Simulation summary

* BaP₁₀ [Cmc2₁, #36]: r²SCAN dimensionless Fröhlich hole–phonon coupling constant 1.36, polaronic binding energy of a hole 17 meV, average ħω_LO 12 meV
* ZnCdMg₆O₈ [P4/mmm, #123], vacant O site (Va(O)), 2f position, fractional coordinates 0, 0.5, 0: HSE06 (remark: further charges may be stable) (2+/+) double donor level above the valence band 0.62 eV, (2+/+) double donor level below the conduction band 2.34 eV, (+/0) donor level above the valence band 0.82 eV, (+/0) donor level below the conduction band 2.15 eV
* Bi₄GeSe₄ [P3̄m1, #164]: r2SCAN+D4 net spin moment 0.00 Bohr magnetons per atom
* UTeO₆ [P2₁/c, #14]: r²SCAN energy above the ground-state hull 0.0 meV per atom, E_coh 5.19 eV per atom, mass density 6.52 g cm⁻³, formation energy with SOC -2.120 eV per atom
* Mg3Rh3Sn [R-3m]: r²SCAN real part of the dielectric function at 633 nm -2.7, imaginary part of the dielectric constant at a wavelength of 633 nm 26
* SnHfO₄ [Cmmm, #65], O-site N (N(O)), Wyckoff site 4i, x = 0, y = 0.31, z = 0: r2SCAN with HSE06 band edges (remark: further charges may be stable) unpaired electron count at charge 0 1, unpaired electron count at charge -1 0.00
* U₃CaK₄S₁₂ [Im3̄m, #229]: r2SCAN+rVV10 principal EFG component Vzz at the K site 0.118 ×10²¹ V/m², ηQ(K) 0.00, K NQCC (absolute value) 0.173 MHz, highest K NQR frequency 0.086 MHz, principal EFG component Vzz at the Ca site 0.00 ×10²¹ V/m²
* PdCoRb₂O₄ [Amm2, #38]: r2SCAN+U shifted to the HSE06 gap calculated excess of the optical onset over the energy gap 0.02 eV, lowest photon energy with direct absorption coefficient α_dir ≥ 10 μm⁻¹ 2.35 eV, linear absorption coefficient (direct transitions, 589 nm) 0.00 per μm, theoretical maximum power conversion efficiency of a 0.5 μm thick solar cell from direct absorption 14.3 %
* MgNiZn2Ge [P4/nmm]: PBEsol modulus of elasticity in shear 33 GPa, Young modulus 87 GPa
* aragonite-type barium carbonate, holes: HSE06+SOC highest power factor normalised by the relaxation time at 300 K 14 ×10¹⁰ W/(m K² s), highest power factor normalised by the relaxation time at 600 K 21 ×10¹⁰ W/(m K² s), highest power factor normalised by the relaxation time at 900 K 22 ×10¹⁰ W/(m K² s)
* AlRuFeV [F4̄3m, #216]: r²SCAN L* value 86, CIELAB a* -2, CIELAB b* -1, colour coordinate C* (CIELAB) 2
* Sc5HfSb6 [C2/m]: r2SCAN+rVV10 calculated Eg^SOC 0.00 eV
* Sc₄TlS₃ [P6₃/mmc, #194]: the RPA on formation and cohesion (on r2SCAN's orbitals) cohesive energy E_coh from ACFDT-RPA 4.89 eV per atom, random-phase-approximation (RPA) formation energy -1.62 eV per atom
* CuSr₃Te₂O₉ [P3̄m1, #164]: r²SCAN elastic tensor component C11 200 GPa, elastic tensor component C12 102 GPa, elastic tensor component C13 89.0 GPa, elastic tensor component C33 222 GPa, elastic tensor component C44 34.5 GPa, elastic tensor component C14 18.3 GPa
* Al₀.₉₃₇₅Ga₀.₀₆₂₅As/In₀.₅Al₀.₄₃₇₅Ga₀.₀₆₂₅P interface, strained to GaAs (110): HSE06+SOC valence band offset ΔEv (positive if lower in In₀.₅Al₀.₄₃₇₅Ga₀.₀₆₂₅P) 0.190 eV, calculated band gap of Al₀.₉₃₇₅Ga₀.₀₆₂₅As 1.964 eV, calculated band gap of In₀.₅Al₀.₄₃₇₅Ga₀.₀₆₂₅P 2.167 eV
* PdNaRb₂F₆ [I4/mmm, #139]: r2SCAN shifted to the HSE06 gap lowest photon energy with direct absorption coefficient α_dir ≥ 1 μm⁻¹ 3.30 eV, calculated excess of the optical onset over the energy gap 0.61 eV, lowest photon energy with direct absorption coefficient α_dir ≥ 10 μm⁻¹ 3.51 eV, linear absorption coefficient (direct transitions, 589 nm) 0.00 per μm, theoretical maximum power conversion efficiency of a 0.5 μm thick solar cell from direct absorption 1.8 %
* Al₂Se₂ClBr [Cm, #8]: BLYP+D3 lowest zone-center optical phonon frequency (negative if imaginary) 37.25 cm-1
* SrLaMnO4 [I4mm]: r2SCAN+U bandwidth of hyperbolic dispersion 0.27 eV, average interband dielectric loss factor ε″ over the 800–2500 nm band 2.3
* Pd3As [P42/n]: HSE06 mass density 10.76 g cm⁻³, energy relative to the most stable decomposition products 15 meV per atom [experiment: Pd3As (tetragonal, I-4): density = 10.88 g/cm³ (synthetic)]
* InAg₂Ca₃ [Cmmm, #65]: r²SCAN interband ε2 at 0.5 eV 119, interband ε2 at 0.75 eV 60, interband ε2 at 1 eV 21, interband ε2 at 1.25 eV 10, interband ε2 at 1.5 eV 8.6, interband ε2 at 2 eV 5.9
* Pd₅YGe₂ [Immm, #71]: r²SCAN K0 144 GPa
* Mg₃Eu₂H₁₀ [C2/m, #12]: r²SCAN Eu 5d orbital occupancy per atom 1.5, normalized first moment of the occupied Eu 5d projected density of states about the VBM -4.81 eV, Eu 4f orbital occupancy per atom 7.0, normalized first moment of the occupied Eu 4f projected density of states about the VBM -0.26 eV, H 1s orbital occupancy per atom 1.4, normalized first moment of the occupied H 1s projected density of states about the VBM -4.88 eV
* AlZnPdRh [P4mm, #99], neutral vacant Pd site (Va(Pd)), Pd-rich chemical potentials: r²SCAN formation enthalpy 1.60 eV
* La12Cr5C15 [P-62m]: r²SCAN C 2p orbital occupancy per atom 3.1, centre of gravity of the occupied C 2p states with respect to the Fermi energy -3.04 eV
* AlV₃H₃ [Pm3̄n, #223]: r²SCAN interband ε2 at 3 eV 15, interband ε2 at 5 eV 5.0
* HgGa4As4Se [R3m], F on Se's site: r2SCAN+rVV10 with HSE06 band edges free-to-bound emission linewidth at 300 K (electron capture in charge state 0) 0.26 eV
* HoFe5P3 [Pnma]: r²SCAN electronic density of states at the Fermi level N(EF) 0.46 per eV per atom
* Cu₂KCs₃As₂ [Pm, #6]: r2SCAN+rVV10 distance between the nearest copper and arsenic atoms 2.31 Å, distance between the nearest potassium and arsenic atoms 3.50 Å, distance between the nearest cesium and arsenic atoms 3.56 Å, distance between the nearest cesium and copper atoms 3.57 Å, distance between the nearest cesium and potassium atoms 3.59 Å
* Mg3ZnTe4 [P-43m], neutral Te vacancy, Te-rich: r2SCAN+rVV10 formation energy before geometry optimization 4.42 eV, variation of the total magnetic moment 0.0 μB
* terbium trihydride (TbH₃) [P3̄c1, #165]: HSE06 (remark: 4f levels left out) calculated VBM–CBM gap 0.27 eV
* delafossite CuScO2 [R-3m], (01-15) surface, ending in half a plane of ScO2 over Cu: r²SCAN outward relaxation of surface Sc atoms relative to the slab center -0.21 Å
* ordered Hf₀.₅Zr₀.₅Al [P4/mmm, #123]: r²SCAN average volume of hafnium atoms by Bader partitioning 18.0 Å³, average volume of zirconium atoms by Bader partitioning 17.5 Å³, average volume of aluminum atoms by Bader partitioning 20.1 Å³